Calculated properties

Q: What does r²SCAN give for tetragonal ordered Sn0.8Si0.2 [P4_1]?
A: The unit cell volume (20 atoms) is 633.0 Å³.

Task: estimate the r²SCAN result for tetragonal CaMgO2 [P4/nmm].
Answer: cell volume 101.2 Å³, number of formula units Z 2 and volume per atom 12.65 Å³

Task: estimate the r²SCAN result for tetragonal CoMnPt6 [P4/mmm].
Answer: conventional cell volume (Z = 1) 118.2 Å³ and volume per atom 14.78 Å³

Task: estimate the r2SCAN+rVV10 result for BaHgO2 [R-3m].
Answer: unit-cell volume (hexagonal axes) 280.6 Å³ and number of atoms in the cell 12